DFT results

[vdW-DF-cx] tetragonal Ni3P: spin contribution to the Ni magnetic moment = 0.00 μ_B